DFT results

| Crystal | Symmetry | System | Functional | Remark | Seebeck coefficient at 900 K (doping 1e+18 per cm³) [μV/K] | Seebeck coefficient at 900 K (doping 1e+19 per cm³) [μV/K] | Seebeck coefficient at 900 K (doping 1e+20 per cm³) [μV/K] | Seebeck coefficient at 900 K (doping 1e+21 per cm³) [μV/K] |
|---|---|---|---|---|---|---|---|---|
| H3KMgN2 | Pnma | holes in the valence band | HSE06+SOC | - | 740 | 542 | 342 | 133 |
| CaIn2F8 | C2/m | holes | r2SCAN+SOC | The holes are so heavy that they may hop rather than move in bands, which the calculation assumes | 919 | 721 | 522 | 324 |